Simulation summary

YCoSn [Pnma, No. 62] by r2SCAN+DMFT at 600 K with a fixed double counting → daylight transmittance of a metal's 10 nm film by DMFT 32 %, paramagnet's gap in DMFT's optics 0.0 eV, weight of the conductivity under 0.5 eV by DMFT, as a share of the bands' 99 %, absorption coefficient at 5000 nm by DMFT 19.3 per μm, reflectance at 5000 nm by DMFT 77 %, solar absorptance of a flat surface by DMFT 51.5 %